Computed values

| crystal | symmetry | case | theory | remark | result |
|---|---|---|---|---|---|
| cubic La<sub>2</sub>O<sub>3</sub> (110) on cubic AgCl (110) | - | - | r2SCAN+rVV10 with HSE06 band edges | - | valence offset (film less substrate) -0.887 eV; conduction offset (film less substrate) 1.66 eV |
| BaAuAl<sub>2</sub>Ge | I4mm, tetragonal | - | DFT (PBEsol) | - | bulk modulus 71 GPa |
| Ce<sub>2</sub>AuP<sub>2</sub>O | P-1, triclinic | - | r2SCAN meta-GGA | - | net magnetic moment 0.33 μB per atom |
| AgRu(SO<sub>4</sub>)<sub>2</sub> | C2/m, monoclinic | - | r2SCAN meta-GGA | - | hole mass (normal to the bc plane) 5.6 m_e; hole mass (along b) 8.2 m_e; hole mass (along c) 35 m_e |
| Ti<sub>3</sub>NbN | Pm-3m, cubic | - | vdW-DF3-opt2 | - | calculated band gap 0.00 eV |
| ordered CdS<sub>0.2</sub>Te<sub>0.8</sub> | R3m, rhombohedral | +0.8% uniaxial strain parallel to [1-100] | DFT (PBEsol) | - | lowest optical phonon at the zone centre (negative if imaginary) 20.79 cm⁻¹ |
| Sr<sub>2</sub>PtAmO<sub>6</sub> | P2<sub>1</sub>/c, monoclinic | - | r2SCAN meta-GGA | - | site moments (Am) 4.56 μB |
| Sc<sub>6</sub>Ru<sub>5</sub>Si | Cmmm, orthorhombic | (001) slab, terminated by a half-occupied layer of Ru<sub>2</sub>Si, with 3 Sc beneath | r2SCAN meta-GGA | - | outer atoms move out from slab middle (Si) 0.74 Å |
| WTeSe | C2/m, monoclinic | - | r2SCAN+rVV10 | - | exfoliation energy 19.9 meV/Å²; exfoliation energy 69 meV/atom; exfoliation energy from a better stacking 20.9 meV/Å²; layer states at Fermi level 0.23 per eV per atom; layer band overlap 0.36 eV |
| Sr<sub>5</sub>Pt<sub>2</sub> | C2/c, monoclinic | - | r2SCAN meta-GGA | - | states at the Fermi level per eV per atom of its element (Sr 4d) 0.52; states at the Fermi level per eV per atom of its element (Pt 5d) 0.091 |
| CrNi<sub>4</sub>Cu | P4/mmm, tetragonal | - | r2SCAN meta-GGA | - | field gradient Vzz (Cr) -1.50 ×10²¹ V/m²; field gradient's asymmetry (Cr) 0.00; quadrupole coupling size (Cr) 5.45 MHz; highest NQR line (Cr) 2.73 MHz; field gradient Vzz (Cu) -0.32 ×10²¹ V/m²; field gradient's asymmetry (Cu) 0.16 |
| Dy6Co2Al | Immm | - | r2SCAN meta-GGA | - | mean Bader basin volume (Dy) 22.3 Å³; mean Bader basin volume (Co) 24.1 Å³; mean Bader basin volume (Al) 35.4 Å³ |
| Ti<sub>3</sub>NbV<sub>8</sub> | R3m, rhombohedral | - | r2SCAN meta-GGA | - | states at the Fermi level per eV per atom of its element (Ti 3d) 1.75; states at the Fermi level per eV per atom of its element (Nb 4d) 0.80; states at the Fermi level per eV per atom of its element (V 3d) 1.47 |
| V3Te2Se4 | P3m1 | - | r2SCAN+rVV10 | - | states at Fermi level with spin-orbit coupling 0.12 per eV per atom |
| LaIrZn2 | R3m | - | r2SCAN meta-GGA | - | absorption of a small sphere in water (400 to 700 nm) 17 μm²/μm³; absorption of a small sphere in water (700 to 1350 nm) 5.3 μm²/μm³ |
| pyrite-type SiAs<sub>2</sub> | Pa-3, cubic | conduction-band electrons | r2SCAN + spin-orbit coupling | The undoped crystal's own electrons and holes change the coefficient by 10 μV/K or more up to 10²¹ per cm³ at 300 K, up to 10²¹ at 600 K and up to 10²¹ at 900 K, and the second set's often at heavier doping and lower temperature too. Those values, of which some even have their sign reversed, hang on the overlap, and on giving electrons and holes the same relaxation time. r2SCAN can close a real gap. HSE06 gives these bands no gap | Seebeck coefficient at 300 K (doping 1e+18 per cm³) 6 μV/K; Seebeck coefficient at 300 K (doping 1e+19 per cm³) 6 μV/K; Seebeck coefficient at 300 K (doping 1e+20 per cm³) 6 μV/K; Seebeck coefficient at 300 K (doping 1e+21 per cm³) 7 μV/K |